DFT results

With GGA-PBEsol, we obtain for La6Sn3O2 (I4/mmm) a heat of formation of -1.6 eV atom⁻¹.
Calculations on Na₆OTe₂ (Fm3̄m) with r²SCAN yield a heat of formation of -1.1 eV atom⁻¹.
Calculations on BaSrTiS4 (P21/m) with r²SCAN yield a heat of formation of -2.1 eV atom⁻¹.
With r²SCAN, we obtain for Be₃HgZn₂Te₆ (P3m1) a heat of formation of -0.4 eV atom⁻¹.
With r²SCAN, we obtain for Am₇O₁₂ (R3̄) a heat of formation of -3.2 eV atom⁻¹.
Calculations on RbAgAl₂Cl₈ (P3̄) with r2SCAN+rVV10 yield a heat of formation of -1.8 eV atom⁻¹.
Calculations on CaAl₂Se₂Te₂ (Cccm) with r²SCAN yield a heat of formation of -1.1 eV atom⁻¹.
With HSE, we obtain for In₇P₂As₂Sb₃ (I4̄m2) (remark: doubtful: it includes the strain energy of another functional's geometry) a heat of formation of -0.3 eV atom⁻¹.
Calculations on Sr₂Au₈Bi (C2/m) with r²SCAN yield a heat of formation of -0.4 eV atom⁻¹.
With r²SCAN, we obtain for La3Pd2Au (R-3c) a heat of formation of -0.8 eV atom⁻¹.
Calculations on Sr3SnS (Pm-3m) with BEEF-vdW yield a heat of formation of -1.1 eV atom⁻¹.
With GAM, we obtain for MgPb₅Se₂Te₄ (P3m1) a heat of formation of -0.3 eV atom⁻¹.
With GGA-PBEsol, we obtain for MnP-type ZrTe (Pnma) a heat of formation of -1.0 eV atom⁻¹.
With r²SCAN, we obtain for BaSnTeO6 (P312) a heat of formation of -2.0 eV atom⁻¹.
With GGA-PBEsol, we obtain for BaCu2In (R-3m) a heat of formation of -0.1 eV atom⁻¹.
With r2SCAN+rVV10, we obtain for AlPS4 (I222) a heat of formation of -0.7 eV atom⁻¹.